compound  space group  functional  volume per atom [A^3/atom]
VRuPtAu  Pmmm  MACE-MPA-0 (machine-learned potential)  15.0
C26H24N2O4  P-1  r²SCAN+rVV10  8.9